| crystal | symmetry | functional | result |
|---|---|---|---|
| MgHN | Ama2 | AM05 | volume of the unit cell (Z = 4) 114.6 Å³ |
| monoclinic digallium trisulfide | Cc | r2SCAN meta-GGA | volume of the unit cell (Z = 4) 439.4 Å³ |
| Ba1 Ga2 | I4<sub>1</sub>/amd | r2SCAN-L | volume of the unit cell (Z = 4) 342.2 Å³ |
| Cu1 Li6 N3 Ni2 | C2/m | r2SCAN meta-GGA | volume of the unit cell 254.6 Å³; number of formula units Z 2 |